We ran DFT-r2SCAN on AgInTe$_2$ (I$\bar{4}$2d) and found that its density is 5.82 g/cm³, its energy above competing phases is -43 meV/atom and its cohesive energy is 2.83 eV/atom. In the lab, it shows a density of 6.12 g/cm³ (chalcopyrite, X-ray) and a cohesive energy of 2.68 eV per atom (heat of atomization).

When Ni$_3$AlB (P6$_3$/mmc) is calculated with DFT-r2SCAN, the mean interband ε2 from 800 to 2500 nm is 34.

We ran DFT-r2SCAN on Mn$_4$Ir$_2$Pd$_4$Si (I4mm) and found that its shear modulus is 76 GPa and its Young's modulus is 198 GPa.

When Y$_3$Al$_5$O$_{12}$ (110) grown on TiPtSn (110) is calculated with r2SCAN+rVV10, the work of separation is 2.26 J/m², the shortest distance across is 1.78 Å and the interface dipole is -1.84 eV.

We ran r2SCAN+rVV10 shifted to the HSE06 gap on B3N3H6Cl6 (Pnma) and found that its refractive index at 589 nm (along a) is 1.72, its refractive index at 589 nm (along b) is 1.67 and its refractive index at 589 nm (along c) is 1.68.

We ran DFT-r2SCAN on Ca4RuIr3Ga2Si2 (Fmm2) and found that its calculated band gap is 0.00 eV.

We ran DFT-PBEsol on EuGe2-type BaSi$_2$ (under 6 GPa) and found that its resistivity at 300 K is 23.3 μΩ cm.

When Ni4Pt4Cu (I4/mmm) is calculated with DFT-r2SCAN, the field gradient Vzz (Ni) is -3.34 ×10²¹ V/m², the quadrupole coupling size (Ni) is 13.1 MHz, the highest NQR line (Ni) is 6.55 MHz, the field gradient Vzz (Cu) is -1.59 ×10²¹ V/m² and the field gradient's asymmetry (Cu) is 0.00.

We ran GW (G₀W₀@r2SCAN) on Be$_3$CrN$_4$ (P$\bar{4}$3m) (start: r²SCAN) and found that its calculated band gap is 2.91 eV.

We ran DFT-r2SCAN on ScMnPt$_6$ (P4/mmm) and found that its nearest neighbours (Mn–Pt) is 2.77 Å, its nearest neighbours (Pt–Pt) is 2.77 Å and its nearest neighbours (Sc–Pt) is 2.79 Å.

We ran DFT-r2SCAN on AgGaO$_2$ (I$\bar{4}$2d) and found that its shear modulus is 15 GPa and its Young's modulus is 42 GPa.

When SiTe$_2$ (P2$_1$/c) is calculated with r2SCAN+rVV10, the bulk over shear modulus is 1.87, the longitudinal sound speed is 2.35 km/s, the transverse sound speed is 1.31 km/s, the mean sound speed is 1.46 km/s, the Debye temperature is 135 K and the minimum lattice thermal conductivity is 0.27 W/(m K).